crystal	space group	method	remark	formation energy [eV/atom]
tetragonal Pd3VTi4	P4/mmm	r2SCAN+SOC	-	-0.40
orthorhombic ordered Na0.5Li0.5CuBr2	I222	MS2	doubtful: it includes the strain energy of another functional's geometry	-0.90
trigonal Ti15S28	P321	r2SCAN+rVV10	-	-1.53
tetragonal Ga2CuPd	P4/mmm	AM05	-	-0.34
monoclinic PtTaS2Te2	P2/m	LDA	doubtful: it relaxed to a cell whose proportions differ from the given one's by over 8%	-0.56
tetragonal Sn6Pt2Ni	I4/mmm	r²SCAN	-	-0.33
rhombohedral TiY8N6	R-3	GGA-PBEsol	-	-1.42
triclinic VLaRbS4	P-1	r2SCAN+rVV10	-	-1.70
rhombohedral Sn3SrS4	R-3m	r2SCAN+rVV10	-	-0.91
hexagonal Nb3C2P	P63/mmc	PET-MAD-S 1.6 (machine-learned potential)	-	-0.82
AuTaO3	R-3c	GGA-PBEsol	-	-1.71
hexagonal PbPd2	P63/mmc	r²SCAN	-	-0.24
triclinic Ta2MnMgSe6	P1	r2SCAN+rVV10	-	-0.98
hexagonal ZnLiP	P63mc	r²SCAN	-	-0.63
tetragonal Tl2AuLa	I4/mmm	r²SCAN	-	-0.55
orthorhombic WGa3N5	Cmc21	r²SCAN	-	-0.45